First-principles data

compound & symmetry & system & method & remark & result \\
\hline
O8 Pu1 Sr6 & Fm3̄m, #225 & - & r2SCAN+U & - & m(Pu) 3.58 μ_B \\
β-W (100) on cubic RbI (100) & - & - & r2SCAN+rVV10 & - & minimum distance across the interface d_min 2.87 angstrom; dipole potential step across the interface 1.56 eV \\
In2 Mg1 Pd2 & P4/mbm, #127 & - & r²SCAN & - & volume 19 Å³/atom \\
Cl6 Cr1 Cs1 Sc1 & C2, #5 & - & r2SCAN+U+rVV10 & - & ΔHf -2.0 eV/atom \\
Ag2 Al1 Li1 & Fm3̄m, #225 & - & r²SCAN & - & unscreened intraband plasma energy 8.56 eV; energy of the lowest plasmon mode 8.13 eV; −Re(ε)/Im(ε) at a wavelength of 633 nm 6.2; solar absorptivity of the opaque material 18 %; visible light transmission (VLT) through a 10 nm film 62 %; average interband dielectric loss factor ε″ over the 800–2500 nm band 13 \\
Pb1 Se2 & P3̄m1, #164 & - & HSE06+D3 & - & volume 24 Å³/atom \\
Al1 La1 O12 Ti3 Zn3 & R3̄, #148 & - & r²SCAN & - & volume 10 Å³/atom \\
AlSiS & R-3m & - & r2SCAN+rVV10 & - & ΔHf -0.7 eV/atom \\
W2C & P-31m & - & r²SCAN & - & resistivity × MFP, worst axis 10.0 ×10⁻¹⁶ Ω m² \\
Ba2 Ga1 Nb1 O6 & Fm3̄m, #225 & Dy dopant on a Ba site (Dy_{Ba}) & r2SCAN with HSE06 band edges & further charges may be stable; 4f levels left out & (0/+) charge transition level above the VBM 4.02 eV; donor ionization energy (0/+) 0.79 eV \\
At2 Ce2 Sn1 & R3̄m, #166 & - & r2SCAN+rVV10 shifted to the HSE06 gap & - & long-wavelength index of refraction 3.70; ε∞ 13.7; refractive index at a wavelength of 589 nm 2.43; long-wavelength birefringence 0.858; birefringence value (Δn) at λ = 589 nm 0.802 \\
Ag1 La2 N1 V1 & P4/mmm, #123 & - & r²SCAN & - & unscreened intraband plasma energy 3.69 eV; smallest principal Drude plasma energy ħω_p 3.63 eV; energy of the lowest plasmon mode 11.31 eV; −Re(ε)/Im(ε) at a wavelength of 633 nm 0.04; solar absorptivity of the opaque material 48 %; visible light transmission (VLT) through a 10 nm film 31 % \\
delafossite PdCrO₂ & - & - & r²SCAN & - & site-averaged Cr spin moment (incl. induced contributions) 2.85 μ_B \\
a-Al-Zr-Sr-Y-O-N (cation ratio Al:Zr:Sr:Y = 54:20:16:10, N/(N+O) = 0.44) & - & - & r2SCAN+rVV10 & a learned potential made the glass & ρ 4.080 g/cm³; Young's modulus E 126.676 GPa; average cation coordination 4.925; average bond length d_avg 2.137 angstrom; formation energy E_f -2.478 eV/atom \\
Mo3 Ni2 O8 & P6₃mc, #186 & - & r2SCAN+U & - & E_hull 127 meV atom⁻¹; mass density 6.23 g/cm³ \\
Co1 H6 Li2 Zn1 & P3̄m1, #164 & - & r²SCAN & - & shortest Co–H bond length 1.57 angstrom; shortest Zn–H bond length 1.89 angstrom; shortest Li–H bond length 2.01 angstrom \\